Computed values

Q: What does r2SCAN meta-GGA give for hexagonal Hf₄MgC₂As (P-6m2) (uniaxially strained by +1.6% along [0001], zero transverse strain)?
A: The density of states within about 0.2 eV of the Fermi energy is 0.507 states/eV per atom, the ΔE vs. the undeformed cell is 2.907 meV atom⁻¹ and the tension-positive uniaxial stress is 3.363 GPa.

Q: What does r2SCAN meta-GGA give for cubic Ni₄Fe₄PdS₈ (F-43m)?
A: The V/N is 16.1 Å³ per atom.

Q: What does r2SCAN meta-GGA give for cubic Ca₃Ir₄Ge₄ (I-43m)?
A: The rms vibrational amplitude of calcium along a single axis at T = 0 K is 0.062 Å, the rms vibrational amplitude of iridium along a single axis at T = 0 K is 0.030 Å and the rms vibrational amplitude of germanium along a single axis at T = 0 K is 0.040 Å.

Q: What does r2SCAN meta-GGA give for C40 TaGe₂ (P6₄22)?
A: The reflectivity (450 nm) is 56 %, the reflectivity (550 nm) is 58 %, the reflectivity (633 nm) is 55 % and the reflectivity (650 nm) is 53 %.

Task: estimate the HSE06 hybrid DFT result for tetragonal GaAl₄N₂P₃ (I-4m2) (remark: doubtful: it includes the strain energy of another functional's geometry).
Answer: E_form -0.73 eV per atom

Q: What does r2SCAN meta-GGA give for cubic Ho₅Mg₂₄ (I-43m)?
A: The bulk modulus K is 42 GPa.

Q: What does r2SCAN meta-GGA give for chalcopyrite ZnSnP₂ (I-42d)?
A: The average linear thermal expansion coefficient at 300 K is 6.2 10⁻⁶/K, the average linear thermal expansion coefficient between 300 and 1000 K is 7.0 10⁻⁶/K, the αL (full QHA, 300 K) is 6.4 10⁻⁶/K, the mean Gruneisen coefficient γ(300 K) is 0.82, the isochoric temperature derivative of pressure at 300 K is 1.3 MPa/K and the relative volume increase due to zero-point motion is 0.46 % of volume.

Q: What does HSE06 hybrid DFT give for rhombohedral Mg₂YBiO₆ (R3)?
A: The theoretical lowest direct bandgap is 3.724 eV.

Q: What does r²SCAN+U shifted to the HSE06 gap give for Rb3MoF6 (P21/c)?
A: The zero-frequency electronic refractive index is 1.49, the high-frequency dielectric constant is 2.23, the refractive index at a wavelength of 589 nm is 1.50, the birefringence in the long-wavelength limit is 0.002, the birefringence at a wavelength of 589 nm is 0.003 and the Vd is 69.

Task: estimate the r2SCAN meta-GGA result for Zr4CuP (P4/mcc).
Answer: electronic density of states at the Fermi level N(EF) 0.81 per eV per atom

Q: What does r2SCAN meta-GGA give for Hf2NbSb (Ama2) (on the lattice of Ti2NbSb)?
A: The density of states within about 0.2 eV of the Fermi energy is 0.990 states/eV per atom.

Task: estimate the HSE06 + SOC result for hole carriers in orthorhombic HgCd₂Te₃ (Cmc2₁).
Answer: S at carrier concentration 1e+18 cm⁻³ and T = 600 K 544 μV K⁻¹, S at carrier concentration 1e+19 cm⁻³ and T = 600 K 350 μV K⁻¹, S at carrier concentration 1e+20 cm⁻³ and T = 600 K 172 μV K⁻¹ and S at carrier concentration 1e+21 cm⁻³ and T = 600 K 51 μV K⁻¹

Q: What does DD-RSH-CAM give for an In_Cd center in monoclinic Ag₂CdSiSe₃S (Cm)?
A: The (+1/-1) level relative to the valence band maximum is 1.62 eV and the (+1/-1) level's depth below the conduction band minimum is 0.30 eV.

Task: estimate the r²SCAN+rVV10 result for orthorhombic FrHg₂F₇ (Cmmm).
Answer: V/N 18.1 Å³ per atom

Task: estimate the HSE06 hybrid DFT result for SmBi3O4Cl4 (Pmm2).
Answer: V/N 19.8 Å³ per atom

Q: What does r2SCAN meta-GGA give for monoclinic Cu₃GeSeS₃ (Cm)?
A: The electronic density of states at the Fermi level N(EF) is 0.58 per eV per atom.

Q: What does r2SCAN meta-GGA give for CrTi2HfC2N2 (Cm) (Cm order with 58% unlike pairs)?
A: The total magnetic moment per atom is 0.30 Bohr magnetons per atom.

Q: What does r²SCAN+rVV10 give for monoclinic Y₄PtAuSe₂ (P2/m) (remark: metallic, and in good metals electrons carry most of the heat)?
A: The ratio of bulk modulus to shear modulus is 2.26, the longitudinal sound velocity vL is 4.10 km/s, the transverse acoustic velocity is 2.17 km/s, the average speed of sound is 2.42 km/s, the Debye temperature θD is 248 K and the κph,min is 0.56 W m⁻¹ K⁻¹.

Q: What does r²SCAN+rVV10 give for triclinic NaAgAu₂Br₆ (P1)?
A: The EFG Vzz (Na) is 0.32 ×10²¹ V/m², the (Vxx − Vyy)/Vzz at the Na site is 0.76, the magnitude of e²qQ/h at the Na site is 0.805 MHz, the max. NQR freq. (Na) is 0.440 MHz and the (Vxx − Vyy)/Vzz at the Ag site is 0.66.

Task: estimate the r2SCAN meta-GGA result for a random alloy of Cd0.107Mg0.893SiAs2 (I-42d).
Answer: alloy formation energy relative to the end members -0.2 meV atom⁻¹, regular solution parameter Ω -0.010 eV per shared site, density 3.75 g/cm³ and excess volume over the linear Vegard interpolation between end members 0.0 %

Task: estimate the r²SCAN+rVV10 result for tetragonal Rb₂TcCl₆ (I4/mmm).
Answer: magnetic transition temperature from mean-field theory (MFT) 20 K, paramagnetic Curie temperature θp -58 K, magnon bandwidth W 6.7 meV, max. magnon speed 5.0 km/s and lowest magnon velocity 0.40 km/s

Task: estimate the DD-RSH-CAM result for a Fe_Hf center in monoclinic Cu₂HfTe₂Se (C2/m) (remark: further charges may be stable).
Answer: (-1/-2) level relative to the valence band maximum 0.17 eV and (-1/-2) level's depth below the conduction band minimum 0.82 eV

Q: What does r²SCAN+rVV10 shifted to the HSE06 gap give for monoclinic Na₂BaAs₄ (C2/c)?
A: The theoretical absorption threshold measured from the band-gap energy is 0.64 eV, the direct absorption onset at α = 10 μm⁻¹ is 1.30 eV, the α_dir(589 nm) is 26 per μm and the limiting efficiency of a 0.5-micrometre-thick solar cell based on the direct absorption spectrum is 11.1 %.

Task: estimate the r2SCAN meta-GGA result for tetragonal CuIn₂S₄ (I-4) (temp. 300 K).
Answer: force from third-order IFCs as % of that from second-order IFCs at classical thermal displacements 23, 100 × τ_4ph⁻¹/τ_total⁻¹ for heat-carrying modes 13 and percent of lattice heat conduction due to interband phonon tunneling 2